TeS7 (space group P21/c) | r2SCAN+rVV10 | conventional cell volume 859.8 Å³ | number of atoms in the cell 32
In2Te (space group Cmcm) | DFT (PBEsol) | volume of the conventional unit cell (12 atoms) 353.4 Å³ | volume per atom 29.45 Å³
BaMg₂Sb₂ (space group I4/mmm) | hybrid DFT (HSE06) | unit cell volume 307.5 Å³ | number of atoms in the cell 10
GdCu₂O₄Cl (space group P4/mmm) | DFT (r2SCAN) | unit cell volume (8 atoms) 117.6 Å³
HfCo₂NiSi₅ (space group P3m1) | GFN1-xTB (tight binding) | conventional cell volume (Z = 1) 138.8 Å³
PtCo3Ge2Si2 (space group Pm) | rev-vdW-DF2 | unit-cell volume (8 atoms) 107.4 Å³
Hg₃ZnSe₄ (space group R3m) | DFT (r2SCAN) | unit cell volume (hexagonal axes) 666.4 Å³ | number of formula units Z 3
Ti₃Nb (space group Amm2) | DFT (PBE) | volume of the conventional unit cell 140.5 Å³ | number of formula units Z 2
Gd₅Si₃ (space group P6₃/mcm) | PBE+D3 | cell volume V (16 atoms) 390.4 Å³
TiCd (space group P4/nmm) | DFT (PBEsol) | unit cell volume (4 atoms) 72.91 Å³
Sr₂TiSnO₆ (space group P4/mmm) | DFT (PBE) | cell volume V 132.3 Å³ | number of atoms in the cell 10
YAu₂Ge₂ (space group P4/nmm) | DFT (r2SCAN) | volume of the conventional unit cell (10 atoms) 199.9 Å³